Simulation summary

## YB3O6 in Ibam, Be on B's site, site 4b at 0.5 0 0.25
r2SCAN with HSE06 band edges results
remark: further charges may be stable
no-phonon line energy for electron trapping by the defect in charge state 0: 5.46 eV
Franck–Condon shift for electron capture at charge 0: 1.29 eV
mean phonon energy ħω for electron capture at q = 0: 103 meV
lower bound on the Huang–Rhys factor S for electron capture in charge state 0: 12.5
classical NMP barrier (e⁻ capture, initial charge state 0): 3.38 eV
PL band maximum ħω_max for radiative capture of a CBM electron in charge state 0: 4.17 eV